Simulation summary

| compound | space group | functional | result |
|---|---|---|---|
| Z-phase CrTaN | P4/nmm | DFT (r2SCAN) | volume of the conventional unit cell 66.72 Å³; number of atoms in the cell 6 |
| orthorhombic Zr2Ru5B4 (zirconium ruthenium boride) | Pbam | DFT (r2SCAN) | volume of the conventional unit cell 261.6 Å³; number of formula units Z 2; volume per atom 11.89 Å³ |
| rhombohedral AgI3 (silver iodide) | R-3m | r2SCAN+rVV10 | volume of the conventional unit cell (hexagonal axes) 458.8 Å³; number of formula units Z 3 |
| Ba2Sc2Se5 | C2/c | DFT (r2SCAN) | volume of the conventional unit cell 1073 Å³; number of atoms in the cell 36 |